Computed values

formula, symmetry, system, method, remark, result
CdCu2SiSe4, Pmn21, under uniaxial strain of +3% in the [010] direction, DFT-r2SCAN, -, lowest optical phonon frequency at Γ (imaginary shown as negative) 41.54 1/cm
NiTaGe, Pnma, -, DFT-r2SCAN, -, L* value 75; a* value 1; CIE 1976 b* coordinate 1; CIELAB chroma 1
IrMn2Sc3Ge3, Amm2, -, DFT-r2SCAN, "metallic, and in good metals electrons carry most of the heat", Pugh ratio (K/G) 1.54; speed of sound (longitudinal) 5.41 km/s; shear wave velocity 3.19 km/s; mean acoustic wave velocity 3.54 km/s; Debye characteristic temperature 409 K; κ_min 0.99 W m⁻¹ K⁻¹
Sn2MnF6, C2/c, -, r²SCAN+U, -, total magnetic moment per atom 0.56 Bohr magnetons per atom
ZrNbCuSi2As2, P4/nmm, spin-orbit: if heavy, "phonons alone in r²SCAN, at 300 K", -, "ρph(300 K) from r2SCAN with any SOC correction 51.61 μΩ cm; electron MFP at room temperature (r²SCAN, incl. SOC correction if any) 6.2 nm"
LiBa2Pb6, Fm-3m, -, DFT-r2SCAN, -, 400–700 nm absorption cross section per volume of a sphere in water in the small-particle limit 13 μm²/μm³; 700–1350 nm absorption cross section per volume of a sphere in water in the small-particle limit 3.7 μm²/μm³
InIr2La2, C2/c, -, DFT-r2SCAN, -, average interband ε₂ between 800 and 2500 nm 33
a-SiTaYOx (Si:Ta:Y = 81:14:5), -, -, DFT-r2SCAN, a learned potential made the glass, per-atom formation energy -2.959 eV atom⁻¹